Compound; Symmetry; Case; Functional; Remark; Enthalpy of formation [eV atom⁻¹]; observed
monoclinic Br2CaO6; C2/c; -; SevenNet-0 (machine-learned potential); -; -0.71; Br2CaO6 (phase not stated): formation enthalpy = -685.8 kJ/mol (298.15 K)
triclinic Pd2Au5AgHg intermetallic; P-1; P-1 ordering, 100% unlike pairs; DFT (LDA); doubtful: it includes the strain energy of another functional's geometry; -0.09; -
monoclinic vanadium molybdenum manganese silicide (VMo2Mn6Si3); C2/m; -; hybrid DFT (HSE06); -; 0.48; -
monoclinic calcium manganese phosphide (CaMn2P2); P2_1/m; -; hybrid DFT (HSE06); doubtful: it relaxed to a cell whose proportions differ from the given one's by over 8%; -0.76; -